Task: estimate the DFT-r2SCAN result for ScHf3Zr3 (space group P6_3/m).
Answer: Im ε_inter at ħω = 3 eV 17 and Im ε_inter at ħω = 5 eV 6.5

Task: estimate the DFT-r2SCAN result for TiPd2Zn (space group I4/mmm).
Answer: Im ε_inter at ħω = 0.5 eV 56, Im ε_inter at ħω = 0.75 eV 36, Im ε_inter at ħω = 1 eV 30, Im ε_inter at ħω = 1.25 eV 30, Im ε_inter at ħω = 1.5 eV 29 and Im ε_inter at ħω = 2 eV 24

Task: estimate the DFT-r2SCAN result for Sc3Pd4Al4 (space group Immm).
Answer: Im ε_inter at ħω = 0.5 eV 89, Im ε_inter at ħω = 0.75 eV 50, Im ε_inter at ħω = 1 eV 35, Im ε_inter at ħω = 1.25 eV 30, Im ε_inter at ħω = 1.5 eV 22 and Im ε_inter at ħω = 2 eV 19

Task: estimate the DFT-r2SCAN result for Ti2MoSi6 (space group C222).
Answer: Im ε_inter at ħω = 3 eV 18 and Im ε_inter at ħω = 5 eV 24

Task: estimate the DFT-r2SCAN result for Ni5CuGa4 (space group P4/mmm).
Answer: Im ε_inter at ħω = 3 eV 6.7 and Im ε_inter at ħω = 5 eV 11

Q: What does DFT-r2SCAN give for Nb14MoIn (space group P4/mmm)?
A: The Im ε_inter at ħω = 3 eV is 18 and the Im ε_inter at ħω = 5 eV is 17.

Task: estimate the DFT-r2SCAN result for Ni3Al2B2 (space group Cmmm).
Answer: Im ε_inter at ħω = 0.5 eV 24, Im ε_inter at ħω = 0.75 eV 26, Im ε_inter at ħω = 1 eV 20, Im ε_inter at ħω = 1.25 eV 18, Im ε_inter at ħω = 1.5 eV 16 and Im ε_inter at ħω = 2 eV 11

Task: estimate the DFT-r2SCAN result for Ti5C4N (space group Immm).
Answer: Im ε_inter at ħω = 0.5 eV 22, Im ε_inter at ħω = 0.75 eV 15, Im ε_inter at ħω = 1 eV 12, Im ε_inter at ħω = 1.25 eV 9.9, Im ε_inter at ħω = 1.5 eV 10 and Im ε_inter at ħω = 2 eV 15